Calculations on D019 Zr3Al with r2SCAN meta-GGA yield a reflectance at a wavelength of 450 nm of 57 %, a reflectance at a wavelength of 550 nm of 55 %, a reflectance at a wavelength of 633 nm of 55 % and a reflectance at a wavelength of 650 nm of 55 %. Calculations on Y6Te5S [C2/m] with r2SCAN+rVV10 yield a reflectance at a wavelength of 450 nm of 18 %, a reflectance at a wavelength of 550 nm of 30 %, a reflectance at a wavelength of 633 nm of 43 % and a reflectance at a wavelength of 650 nm of 45 %.